Calculated properties

PBEsol gives SiTeO4 (Cmmm) a unit-cell volume (12 atoms) of 131.5 Å³ and a volume per atom of 10.96 Å³. r2SCAN gives IrCuAl3 intermetallic (P3m1) a unit-cell volume of 76.00 Å³, a number of atoms in the cell of 5 and a volume per atom of 15.20 Å³. PBEsol predicts that In2PBi (R3m) has a unit-cell volume (hexagonal axes) of 375.2 Å³ and a number of formula units Z of 3. HSE06 gives BaAgI5Br (P1) a unit-cell volume (Z = 1) of 388.1 Å³ and a volume per atom of 48.51 Å³. PBE+U gives RuV3O9 (C2/c) a unit-cell volume of 846.6 Å³ and a number of formula units Z of 4. rev-vdW-DF2 gives Zr2TiSe3Te3 (Cm) a unit-cell volume of 476.6 Å³ and a number of formula units Z of 2. r2SCAN gives AgP3O6 (P2/m) a unit-cell volume of 143.7 Å³ and a number of atoms in the cell of 10. HSE06 gives Ir10NiPt intermetallic (I4/mmm) a unit-cell volume of 331.9 Å³ and a number of formula units Z of 2. MACE-MPA-0 (machine-learned potential) gives the strontium chromium iron oxide Sr4CrFeO6 (C2/m) (remark: not the ground state) a unit-cell volume (24 atoms) of 375.2 Å³ and a volume per atom of 15.63 Å³. r²SCAN+rVV10 predicts that HgPt4S5 (C2/c) has a unit-cell volume of 776.0 Å³ and a number of formula units Z of 4. PBEsol+U gives Cu3In2GaO6 (P-3m1) a unit-cell volume (12 atoms) of 153.0 Å³. SevenNet-l3i5 (machine-learned potential) gives Ga3NPAs (P3m1) a unit-cell volume (6 atoms) of 110.5 Å³. PET-MAD-S 1.6 (machine-learned potential) predicts that TiSiC2 (P3m1) has a unit-cell volume of 93.48 Å³ and a number of atoms in the cell of 8. HSE06 gives Ag2CdGeTe4 (I-4) a unit-cell volume of 520.2 Å³ and a number of atoms in the cell of 16. PBEsol gives potassium chloropalladite (K2PdCl4) (P4/mmm) a unit-cell volume of 199.7 Å³ and a number of formula units Z of 1. r2SCAN gives Y2IrRh intermetallic (Fm-3m) a unit-cell volume (16 atoms) of 318.6 Å³. PET-OMAD-S (machine-learned potential) gives the strontium palladium silver nitride Sr2PdAgN (P4/mmm) a unit-cell volume (Z = 1) of 108.8 Å³. r2SCAN gives MgCdSeTe (R3m) a unit-cell volume (hexagonal axes, 12 atoms) of 369.0 Å³ and a volume per atom of 30.75 Å³. PBEsol gives Fe4Co5Pt intermetallic (Cmmm) a unit-cell volume (Z = 2) of 229.6 Å³. rMS-RPBEl predicts that dilanthanum triselenide (La2Se3) (R-3c) has a unit-cell volume (hexagonal axes) of 1024 Å³ and a number of formula units Z of 6. MACE-MPA-0 (machine-learned potential) gives BaLaZn2In2 intermetallic (P-3m1) a unit-cell volume of 174.1 Å³, a number of formula units Z of 1 and a volume per atom of 29.02 Å³. SevenNet-0 (machine-learned potential) gives Sc6Co3AsP2 (C2) a unit-cell volume (24 atoms) of 408.6 Å³ and a volume per atom of 17.03 Å³. MACE-MPA-0+D3(BJ) (machine-learned potential) gives indium orthotantalate (InTaO4) (F-43m) a unit-cell volume of 716.4 Å³ and a number of atoms in the cell of 24. r2SCAN predicts that the molybdenum tantalum selenide MoTa2Se4 (C2/m) has a unit-cell volume of 270.4 Å³ and a number of formula units Z of 2.